| formula | Sommerfeld coefficient [mJ/(mol K²)], measured |
|---|---|
| CeAl3 | 1700 |
| Ta2B (traces of γ-TaB) | 5.76 |
| UN | 48.2 |
| Ti4AlN2.9 (MAX phase) | 8.14 |
| La (α) | 9.45 |
| Co0.9Zr0.1 (amorphous) | 5.3 |
| NdOs4Sb12 (filled skutterudite, approximate, paramagnetic state) | 520 |
| Sc3FeC4 (from linear C/T vs T^2 fit between 7 and 14 K) | 16.96 |
| V3Si (Pm-3n, A15) | 55.6 |
| CeRh3B2 | 16.02 |
| As | 0.194 |
| CeN | 8.3 |
| Hf2Rh (Ti2Ni type, annealed 2 h at 1300 °C) | 8.37 |
| Ag (low temperature) | 0.7 |
| UGa3 (Pm-3m, AuCu3 type, approximate value) | 50 |
| Rh0.8Ru0.2 | 4.59 |
| Cu (from fit to heat capacity data) | 0.67358 |
| UPdIn (P-62m, ZrNiAl type, magnetic 5f part of C/T at 1.5 K, ThPdIn subtracted, 1.5 K) | 279.9 |
| UGaRu (P-62m, Fe2P type) | 51.9 |
| Sc0.756In0.244 (P63/mmc, D0_19, at 9.98 T, spin fluctuations quenched) | 10.7 |
| Li2Pt3B (P4332, normal state in field above Hc2) | 9.6 |
| NbB2 | 2.331 |
| Cd | 0.686 |
| Th0.99U0.01 | 5.93 |
| Mo4O11 (η) | 3 |
| CeSn3 (cubic) | 52.8 |
| Ce (α) | 11 |
| Nb0.6Mo0.4 (bcc) | 2.87 |
| UCd11 (magnetically ordered state) | 250 |
| Be (hex) | 0.17 |
| CeSi1.90 (low-temperature value, spin fluctuation system) | 184.61 |
| V0.2Ti0.8 (Im-3m, bcc, normal state) | 6.9 |